Computed values

formula; space group; theory; mean distance from the P site to its first shell of neighbours [Å]
InB₃P₄; Cm; r2SCAN meta-GGA; 2.021
C₅H₅ClIP; P2₁/m; r2SCAN+D3(BJ); 1.724